First-principles data

AlInAu₂Pd₂Ti₂ (P-4m2) by r2SCAN meta-GGA -> net spin moment (with spin-orbit coupling) 0.27 μB per formula unit
Pu₂SrK₃O₉ (Cm) by r²SCAN+U -> net spin moment (with spin-orbit coupling) 0.92 μB per formula unit